Computed values

1. Ba2Y3Se6 (space group C2/m): r2SCAN+rVV10 V_zz at the Ba nucleus -7.38 ×10²¹ V/m², Ba-site field-gradient asymmetry parameter 0.03, magnitude of C_Q(Ba) 42.1 MHz, highest ν_NQR(Ba) 21.1 MHz
2. Ti4AlSnN2 (space group P-6m2): DFT-r2SCAN V_zz at the N nucleus 0.10 ×10²¹ V/m², N-site field-gradient asymmetry parameter 0.00, magnitude of C_Q(N) 0.051 MHz, highest ν_NQR(N) 0.039 MHz
3. C12H14ClN4O7Re (space group P-1): r2SCAN+rVV10 V_zz at the Re nucleus -12.4 ×10²¹ V/m², Re-site field-gradient asymmetry parameter 0.31, magnitude of C_Q(Re) 584 MHz, highest ν_NQR(Re) 172 MHz, V_zz at the Cl nucleus 0.47 ×10²¹ V/m², Cl-site field-gradient asymmetry parameter 0.41
4. Sr11LaFe6Mo6O36 (space group P1): r2SCAN+U V_zz at the La nucleus 6.81 ×10²¹ V/m², La-site field-gradient asymmetry parameter 0.55, magnitude of C_Q(La) 33.9 MHz, highest ν_NQR(La) 7.04 MHz
5. Sr3NiZn3 (space group C2/m): DFT-r2SCAN V_zz at the Ni nucleus -1.20 ×10²¹ V/m², Ni-site field-gradient asymmetry parameter 0.35, magnitude of C_Q(Ni) 4.70 MHz, highest ν_NQR(Ni) 2.40 MHz
6. ScCr4Al8 (space group I4/mmm): DFT-r2SCAN V_zz at the Sc nucleus 1.89 ×10²¹ V/m², Sc-site field-gradient asymmetry parameter 0.00, magnitude of C_Q(Sc) 10.0 MHz, highest ν_NQR(Sc) 2.15 MHz, V_zz at the Cr nucleus -3.37 ×10²¹ V/m², Cr-site field-gradient asymmetry parameter 0.11
7. RuW2Se4 (space group P-1): DFT-r2SCAN V_zz at the Ru nucleus -3.41 ×10²¹ V/m², Ru-site field-gradient asymmetry parameter 0.79, magnitude of C_Q(Ru) 37.9 MHz, highest ν_NQR(Ru) 10.4 MHz
8. Mg8Pd2Zn (space group Cm): DFT-r2SCAN V_zz at the Zn nucleus 2.33 ×10²¹ V/m², Zn-site field-gradient asymmetry parameter 0.80, magnitude of C_Q(Zn) 6.88 MHz, highest ν_NQR(Zn) 1.88 MHz
9. LaYCo2Si2 (space group P4mm): DFT-r2SCAN V_zz at the La nucleus -4.01 ×10²¹ V/m², La-site field-gradient asymmetry parameter 0.13, magnitude of C_Q(La) 20.0 MHz, highest ν_NQR(La) 4.28 MHz, V_zz at the Y nucleus 5.06 ×10²¹ V/m², Y-site field-gradient asymmetry parameter 0.18
10. Ni4Zn (space group R-3m): DFT-r2SCAN V_zz at the Zn nucleus -3.71 ×10²¹ V/m², Zn-site field-gradient asymmetry parameter 0.00, magnitude of C_Q(Zn) 11.0 MHz, highest ν_NQR(Zn) 3.29 MHz
11. PNH2F2 (space group P21/c): r2SCAN+rVV10 V_zz at the P nucleus -18.4 ×10²¹ V/m², P-site field-gradient asymmetry parameter 0.29, V_zz at the N nucleus -7.09 ×10²¹ V/m², N-site field-gradient asymmetry parameter 0.09, magnitude of C_Q(N) 3.51 MHz, highest ν_NQR(N) 2.71 MHz
12. Y5Cu2Te2 (space group Cmce): r2SCAN+rVV10 V_zz at the Cu nucleus 1.02 ×10²¹ V/m², Cu-site field-gradient asymmetry parameter 0.57, magnitude of C_Q(Cu) 5.40 MHz, highest ν_NQR(Cu) 2.84 MHz, V_zz at the Te nucleus 3.92 ×10²¹ V/m², Te-site field-gradient asymmetry parameter 0.96
13. MgIrO4 (space group P2_1/c): DFT-r2SCAN V_zz at the Mg nucleus -1.14 ×10²¹ V/m², Mg-site field-gradient asymmetry parameter 0.80, magnitude of C_Q(Mg) 5.50 MHz, highest ν_NQR(Mg) 1.50 MHz
14. Rh5B2 (space group C2/c): DFT-r2SCAN V_zz at the B nucleus 0.44 ×10²¹ V/m², B-site field-gradient asymmetry parameter 0.66, magnitude of C_Q(B) 0.435 MHz, highest ν_NQR(B) 0.233 MHz
15. ordered Sn0.5Ge0.5S (space group Pmm2): DFT-r2SCAN V_zz at the Sn nucleus 5.52 ×10²¹ V/m², Sn-site field-gradient asymmetry parameter 0.50, V_zz at the Ge nucleus 4.16 ×10²¹ V/m², Ge-site field-gradient asymmetry parameter 0.84, magnitude of C_Q(Ge) 19.7 MHz, highest ν_NQR(Ge) 3.09 MHz
16. Ca3FeRhO6 (space group R-3c): r2SCAN+U V_zz at the Ca nucleus -1.81 ×10²¹ V/m², Ca-site field-gradient asymmetry parameter 0.48, magnitude of C_Q(Ca) 1.79 MHz, highest ν_NQR(Ca) 0.374 MHz, V_zz at the Fe nucleus -6.44 ×10²¹ V/m², Fe-site field-gradient asymmetry parameter 0.00
17. Zr4RuN2 (space group Cmcm): DFT-r2SCAN V_zz at the Ru nucleus -11.6 ×10²¹ V/m², Ru-site field-gradient asymmetry parameter 0.63, magnitude of C_Q(Ru) 129 MHz, highest ν_NQR(Ru) 36.2 MHz, V_zz at the N nucleus -0.40 ×10²¹ V/m², N-site field-gradient asymmetry parameter 0.41
18. BaSrGaGeN (space group P21/m): r2SCAN+rVV10 V_zz at the Ge nucleus 3.62 ×10²¹ V/m², Ge-site field-gradient asymmetry parameter 0.80, magnitude of C_Q(Ge) 17.1 MHz, highest ν_NQR(Ge) 2.70 MHz, V_zz at the N nucleus -2.38 ×10²¹ V/m², N-site field-gradient asymmetry parameter 0.68
19. CaAl6 (space group P4/nbm): DFT-r2SCAN V_zz at the Ca nucleus 0.14 ×10²¹ V/m², Ca-site field-gradient asymmetry parameter 0.00, magnitude of C_Q(Ca) 0.133 MHz, highest ν_NQR(Ca) 0.029 MHz
20. Ra2Cu2CmNbO8 (space group P4/mmm): r2SCAN+U V_zz at the Nb nucleus -8.04 ×10²¹ V/m², Nb-site field-gradient asymmetry parameter 0.00, magnitude of C_Q(Nb) 62.2 MHz, highest ν_NQR(Nb) 10.4 MHz
21. Na5TcO6 (space group C2/m): DFT-r2SCAN V_zz at the Tc nucleus -3.71 ×10²¹ V/m², Tc-site field-gradient asymmetry parameter 0.25, magnitude of C_Q(Tc) 11.6 MHz, highest ν_NQR(Tc) 1.92 MHz
22. BaPdPt2Si2 (space group P-3m1): DFT-r2SCAN V_zz at the Ba nucleus -13.9 ×10²¹ V/m², Ba-site field-gradient asymmetry parameter 0.00, magnitude of C_Q(Ba) 79.4 MHz, highest ν_NQR(Ba) 39.7 MHz, V_zz at the Pd nucleus 1.77 ×10²¹ V/m², Pd-site field-gradient asymmetry parameter 0.00
23. Sc4InC2As (space group P-6m2): DFT-r2SCAN V_zz at the In nucleus -32.0 ×10²¹ V/m², In-site field-gradient asymmetry parameter 0.00, magnitude of C_Q(In) 598 MHz, highest ν_NQR(In) 99.7 MHz, V_zz at the C nucleus 0.33 ×10²¹ V/m², C-site field-gradient asymmetry parameter 0.00
24. BiSb2 (space group C2/m): r2SCAN+rVV10 V_zz at the Bi nucleus 9.94 ×10²¹ V/m², Bi-site field-gradient asymmetry parameter 0.63, magnitude of C_Q(Bi) 101 MHz, highest ν_NQR(Bi) 16.3 MHz
25. SrIrPtGe2 (space group P4/nmm): DFT-r2SCAN V_zz at the Sr nucleus 0.73 ×10²¹ V/m², Sr-site field-gradient asymmetry parameter 0.00, magnitude of C_Q(Sr) 5.40 MHz, highest ν_NQR(Sr) 0.900 MHz
26. ScZrRu (space group C2/m): DFT-r2SCAN V_zz at the Sc nucleus -4.80 ×10²¹ V/m², Sc-site field-gradient asymmetry parameter 1, magnitude of C_Q(Sc) 25.5 MHz, highest ν_NQR(Sc) 4.89 MHz, V_zz at the Zr nucleus -6.00 ×10²¹ V/m², Zr-site field-gradient asymmetry parameter 0.70
27. Na3Sc2TiTe6 (space group C2/m): r2SCAN+rVV10 V_zz at the Sc nucleus -0.41 ×10²¹ V/m², Sc-site field-gradient asymmetry parameter 0.12, magnitude of C_Q(Sc) 2.20 MHz, highest ν_NQR(Sc) 0.471 MHz, V_zz at the Ti nucleus 7.29 ×10²¹ V/m², Ti-site field-gradient asymmetry parameter 0.29
28. MgPt12B4 (space group Im-3): DFT-r2SCAN V_zz at the Mg nucleus 0.00 ×10²¹ V/m², V_zz at the B nucleus 0.08 ×10²¹ V/m², B-site field-gradient asymmetry parameter 0.00
29. ZrCoAs (space group Pnma): DFT-r2SCAN V_zz at the Zr nucleus -4.09 ×10²¹ V/m², Zr-site field-gradient asymmetry parameter 0.33, magnitude of C_Q(Zr) 17.4 MHz, highest ν_NQR(Zr) 5.12 MHz, V_zz at the Co nucleus 1.65 ×10²¹ V/m², Co-site field-gradient asymmetry parameter 0.28
30. Ta5Mn6Al (space group Immm): DFT-r2SCAN V_zz at the Al nucleus 0.30 ×10²¹ V/m², Al-site field-gradient asymmetry parameter 0.09, magnitude of C_Q(Al) 1.05 MHz, highest ν_NQR(Al) 0.314 MHz
31. La2RhAg (space group R-3m): DFT-r2SCAN V_zz at the Ag nucleus -0.02 ×10²¹ V/m²
32. Rb2ZnSn (space group Cmcm): DFT-r2SCAN V_zz at the Rb nucleus -1.85 ×10²¹ V/m², Rb-site field-gradient asymmetry parameter 0.35, magnitude of C_Q(Rb) 5.97 MHz, highest ν_NQR(Rb) 3.04 MHz, V_zz at the Zn nucleus -13.0 ×10²¹ V/m², Zn-site field-gradient asymmetry parameter 0.31